When In₃Pt₁₂Mg (P4/mmm, no. 123) is calculated with r²SCAN, the L* is 86, the redness (a*) is -4, the b* is 5 and the C* is 6.
We ran r²SCAN on Pt₂CrTa (P4/mmm, no. 123) and found that its L* is 79, its redness (a*) is -1, its b* is 0.00 and its C* is 1.
When AlAuTa (I4mm, no. 107) is calculated with r²SCAN, the L* is 78, the redness (a*) is 1, the b* is 2 and the C* is 3.
When Ga₄PdNiSr₂ (Amm2, no. 38) is calculated with r²SCAN, the L* is 74, the redness (a*) is 6, the b* is 5 and the C* is 8.
We ran r²SCAN on Al₆PdSr (P4/mmm, no. 123) and found that its L* is 79, its redness (a*) is -2, its b* is -3 and its C* is 4.
When SnAlPt₂Ba (P2₁/m, no. 11) is calculated with r²SCAN, the L* is 80, the redness (a*) is -3, the b* is 12 and the C* is 13.
We ran r²SCAN on Ni2AgSi4 (R-3m) and found that its L* is 75, its redness (a*) is -1, its b* is -2 and its C* is 2.
We ran r²SCAN on La2Ni2Cu3 (C2/m) and found that its L* is 80, its redness (a*) is 1, its b* is 4 and its C* is 4.
When Y₄TeSe₃ (Pm3̄m, no. 221) is calculated with r2SCAN+rVV10, the L* is 76, the redness (a*) is 7, the b* is 50 and the C* is 50.
We ran r²SCAN on SnAuBaGe₂ (I4mm, no. 107) and found that its L* is 78, its redness (a*) is 3, its b* is 0.00 and its C* is 3.
We ran r²SCAN on Ni₄LaCaGe₂ (P6̄m2, no. 187) and found that its L* is 74, its redness (a*) is 0.00, its b* is 4 and its C* is 4.
We ran r2SCAN+U on PuAm2O6 (P-3m1) and found that its L* is 38, its redness (a*) is -3, its b* is -12 and its C* is 12.
We ran r²SCAN on Al₃La₂Ge (R3̄m, no. 166) and found that its L* is 81, its redness (a*) is 0.00, its b* is -1 and its C* is 1.
We ran r²SCAN on In₂PdHf₆ (P6̄2m, no. 189) and found that its L* is 77, its redness (a*) is -2, its b* is 1 and its C* is 2.
We ran r²SCAN on Sn₂CuHf (P4/nmm, no. 129) and found that its L* is 78, its redness (a*) is 0.00, its b* is 2 and its C* is 2.
We ran r²SCAN on Pd₃IrMg₄ (P4/mmm, no. 123) and found that its L* is 82, its redness (a*) is 3, its b* is 5 and its C* is 6.
When TiYAs (P4/nmm, no. 129) is calculated with r²SCAN, the L* is 71, the redness (a*) is -2, the b* is 6 and the C* is 6.
We ran r²SCAN on InFe₄Ta (F4̄3m, no. 216) and found that its L* is 79, its redness (a*) is -2, its b* is 3 and its C* is 4.
We ran r²SCAN on SnCa₇Ge₂N₂ (Cmmm, no. 65) and found that its L* is 67, its redness (a*) is 0.00, its b* is -1 and its C* is 1.
When Zn₆AuPd₂ (P6̄2m, no. 189) is calculated with r²SCAN, the L* is 85, the redness (a*) is 4, the b* is 13 and the C* is 13.
We ran r²SCAN on SnHf₄C₂P (P6̄m2, no. 187) and found that its L* is 78, its redness (a*) is 1, its b* is 6 and its C* is 6.
When Ga₂CuPd₆ (P4₂/mnm, no. 136) is calculated with r²SCAN, the L* is 82, the redness (a*) is 0.00, the b* is 4 and the C* is 4.
We ran r²SCAN on YSbS (P4/nmm, no. 129) and found that its L* is 69, its redness (a*) is 4, its b* is -2 and its C* is 4.
When NiCa₂O₄ (I4/mmm, no. 139) is calculated with r2SCAN+U, the L* is 55, the redness (a*) is -13, the b* is -1 and the C* is 13.
When ZnPt₅Rh₄ (P4/mmm, no. 123) is calculated with r²SCAN, the L* is 89, the redness (a*) is 0.00, the b* is 3 and the C* is 3.
When BiIn₅ (R32, no. 155) is calculated with r²SCAN, the L* is 94, the redness (a*) is 0.00, the b* is 0.00 and the C* is 0.00.
When LaAsS (I4/mmm, no. 139) is calculated with r²SCAN, the L* is 65, the redness (a*) is 22, the b* is 10 and the C* is 24.
We ran r²SCAN on Ni9CuGe2 (P4/mmm) and found that its L* is 85, its redness (a*) is -1, its b* is 2 and its C* is 2.
We ran r²SCAN on Mg3Cu2Ga (Fd-3m) and found that its L* is 90, its redness (a*) is -1, its b* is 5 and its C* is 5.
When BiSn₂In (P4/mmm, no. 123) is calculated with r2SCAN+rVV10, the L* is 91, the redness (a*) is 2, the b* is -3 and the C* is 3.
When SrAl8 (I4/mmm) is calculated with r²SCAN, the L* is 92, the redness (a*) is -1, the b* is 0.00 and the C* is 1.
We ran r²SCAN on CuYLa (I4mm, no. 107) and found that its L* is 80, its redness (a*) is 2, its b* is 3 and its C* is 3.